r2SCAN shifted to the HSE06 gap predicts that Th2PON (P3m1, trigonal) has a calculated onset–gap separation (E_onset − E_gap) of 0.42 eV, a lowest photon energy with direct absorption coefficient α_dir ≥ 10 μm⁻¹ of 2.69 eV, an α at 589 nm (direct transitions only) of 0.00 per μm and a photovoltaic efficiency limit of a 0.5 μm film from direct optical transitions of 12.4 %.
r2SCAN shifted to the HSE06 gap gives Ca2TeF2 (I4/mmm, tetragonal) a calculated onset–gap separation (E_onset − E_gap) of 1.09 eV, a lowest photon energy with direct absorption coefficient α_dir ≥ 10 μm⁻¹ of 3.64 eV, an α at 589 nm (direct transitions only) of 0.00 per μm and a photovoltaic efficiency limit of a 0.5 μm film from direct optical transitions of 1.2 %.
r2SCAN+U+rVV10 shifted to the HSE06 gap predicts that FrVOCl4 (C2) has a calculated onset–gap separation (E_onset − E_gap) of 0.13 eV, a lowest photon energy with direct absorption coefficient α_dir ≥ 10 μm⁻¹ of 3.11 eV, an α at 589 nm (direct transitions only) of 0.00 per μm and a photovoltaic efficiency limit of a 0.5 μm film from direct optical transitions of 8.7 %.
r2SCAN shifted to the HSE06 gap + spin-orbit coupling gives CaYbH2Cl2 (P4mm) a calculated onset–gap separation (E_onset − E_gap) of 0.03 eV, a lowest photon energy with direct absorption coefficient α_dir ≥ 10 μm⁻¹ of 2.51 eV, an α at 589 nm (direct transitions only) of 0.00 per μm and a photovoltaic efficiency limit of a 0.5 μm film from direct optical transitions of 16.9 %.
r2SCAN+rVV10 shifted to the HSE06 gap gives Ba3PtS2 (Immm, orthorhombic) a calculated onset–gap separation (E_onset − E_gap) of 0.03 eV, a lowest photon energy with direct absorption coefficient α_dir ≥ 10 μm⁻¹ of 2.84 eV, an α at 589 nm (direct transitions only) of 0.00 per μm and a photovoltaic efficiency limit of a 0.5 μm film from direct optical transitions of 10.8 %.
r2SCAN+rVV10 shifted to the HSE06 gap predicts that Pb2OsF8 (P-1, triclinic) has a calculated onset–gap separation (E_onset − E_gap) of 0.01 eV, a lowest photon energy with direct absorption coefficient α_dir ≥ 10 μm⁻¹ of 5.19 eV, an α at 589 nm (direct transitions only) of 0.00 per μm and a photovoltaic efficiency limit of a 0.5 μm film from direct optical transitions of 3.7 %.
r2SCAN+rVV10 shifted to the HSE06 gap predicts that triclinic niobium trisulphide has a calculated onset–gap separation (E_onset − E_gap) of 0.31 eV, a lowest photon energy with direct absorption coefficient α_dir ≥ 10 μm⁻¹ of 2.46 eV, an α at 589 nm (direct transitions only) of 2.8 per μm and a photovoltaic efficiency limit of a 0.5 μm film from direct optical transitions of 23.1 %.
r2SCAN+rVV10 shifted to the HSE06 gap predicts that TlAgPaTe3 (Cmcm, orthorhombic) has a calculated onset–gap separation (E_onset − E_gap) of 0.19 eV, a lowest photon energy with direct absorption coefficient α_dir ≥ 10 μm⁻¹ of 3.14 eV, an α at 589 nm (direct transitions only) of 1.2 per μm and a photovoltaic efficiency limit of a 0.5 μm film from direct optical transitions of 16.7 %.
r2SCAN+rVV10 shifted to the HSE06 gap gives Cr2Se9 (C2/c, monoclinic) a calculated onset–gap separation (E_onset − E_gap) of 0.06 eV, a lowest photon energy with direct absorption coefficient α_dir ≥ 10 μm⁻¹ of 1.96 eV, an α at 589 nm (direct transitions only) of 15 per μm and a photovoltaic efficiency limit of a 0.5 μm film from direct optical transitions of 31.2 %.
r2SCAN+rVV10 shifted to the HSE06 gap gives ordered In0.25Ga0.75Te (P63mc, hexagonal) a calculated onset–gap separation (E_onset − E_gap) of 0.73 eV, a lowest photon energy with direct absorption coefficient α_dir ≥ 10 μm⁻¹ of 2.82 eV, an α at 589 nm (direct transitions only) of 1.9 per μm and a photovoltaic efficiency limit of a 0.5 μm film from direct optical transitions of 15.8 %.
r2SCAN+rVV10 shifted to the HSE06 gap gives Cs8AmO6 (R-3, rhombohedral) a calculated onset–gap separation (E_onset − E_gap) of 0.15 eV, a lowest photon energy with direct absorption coefficient α_dir ≥ 10 μm⁻¹ of 3.47 eV, an α at 589 nm (direct transitions only) of 1.9 per μm and a photovoltaic efficiency limit of a 0.5 μm film from direct optical transitions of 22.4 %.
r2SCAN+rVV10 shifted to the HSE06 gap predicts that Cm4O3Br4 (Pmm2) has a calculated onset–gap separation (E_onset − E_gap) of 0.57 eV, a lowest photon energy with direct absorption coefficient α_dir ≥ 10 μm⁻¹ of 2.13 eV, an α at 589 nm (direct transitions only) of 8.3 per μm and a photovoltaic efficiency limit of a 0.5 μm film from direct optical transitions of 16.7 %.
r2SCAN+rVV10 shifted to the HSE06 gap predicts that RbAsBr4 (Cmcm) has a calculated onset–gap separation (E_onset − E_gap) of 0.06 eV, a lowest photon energy with direct absorption coefficient α_dir ≥ 10 μm⁻¹ of 1.11 eV, an α at 589 nm (direct transitions only) of 21 per μm and a photovoltaic efficiency limit of a 0.5 μm film from direct optical transitions of 30.9 %.
r2SCAN shifted to the HSE06 gap gives Pm5Re2O12 (C2/m, monoclinic) (remark: 4f levels left out) a calculated onset–gap separation (E_onset − E_gap) of 0.13 eV, a lowest photon energy with direct absorption coefficient α_dir ≥ 10 μm⁻¹ of 1.31 eV, an α at 589 nm (direct transitions only) of 4.4 per μm and a photovoltaic efficiency limit of a 0.5 μm film from direct optical transitions of 18.9 %.
r2SCAN+rVV10 shifted to the HSE06 gap predicts that ordered Ba0.5Ca0.5Te (I41/amd, tetragonal) has a calculated onset–gap separation (E_onset − E_gap) of 0.43 eV, a lowest photon energy with direct absorption coefficient α_dir ≥ 10 μm⁻¹ of 3.11 eV, an α at 589 nm (direct transitions only) of 0.00 per μm and a photovoltaic efficiency limit of a 0.5 μm film from direct optical transitions of 6.8 %.
r2SCAN shifted to the HSE06 gap predicts that ordered In0.5Ga0.5N (Pmc21, orthorhombic) has a calculated onset–gap separation (E_onset − E_gap) of 0.09 eV, a lowest photon energy with direct absorption coefficient α_dir ≥ 10 μm⁻¹ of 2.80 eV, an α at 589 nm (direct transitions only) of 6.2 per μm and a photovoltaic efficiency limit of a 0.5 μm film from direct optical transitions of 28.1 %.